Simulation summary

B$_{6}$LuY$_{2}$ in #166 by MS2 (remark: doubtful: it includes the strain energy of another functional's geometry) → YB$_{2}$–LuB$_{2}$ mixing energy (P6/mmm endmembers as reference) 7.607 meV/atom